Calculated properties

ordered LiTa0.5Nb0.5O3 in R3, No. 146, hole transport by HSE06 + spin-orbit coupling → Seebeck coefficient at 600 K (doping 1e+18 per cm³) 826 μV/K, Seebeck coefficient at 600 K (doping 1e+19 per cm³) 628 μV/K, Seebeck coefficient at 600 K (doping 1e+20 per cm³) 431 μV/K, Seebeck coefficient at 600 K (doping 1e+21 per cm³) 245 μV/K
FInO3Te in P2_1/c, No. 14, hole transport by HSE06 + spin-orbit coupling → Seebeck coefficient at 600 K (doping 1e+18 per cm³) 750 μV/K, Seebeck coefficient at 600 K (doping 1e+19 per cm³) 552 μV/K, Seebeck coefficient at 600 K (doping 1e+20 per cm³) 355 μV/K, Seebeck coefficient at 600 K (doping 1e+21 per cm³) 168 μV/K